PBEsol, with HSE06's band energies gives arsenopyrite-type RuSSb a hole mobility along the highest-mobility axis (full matrix elements) of 260 cm²/(V s), a magnitude of the thermoelectric power α for hole doping of 10¹⁸ cm⁻³ within that model of 450 μV K⁻¹, a hole density-of-states effective mass (HSE06 bands) of 1.09 m₀, an n-type weighted mobility μ$_{n}$(m$_{d}$*/m$_{0}$)^(3/2) of 58 cm²/(V s), a p-type weighted mobility μ$_{p}$(m$_{d}$*/m$_{0}$)^(3/2) of 190 cm²/(V s) and a μ$_{amb}$ of 34.2 cm²/(V s).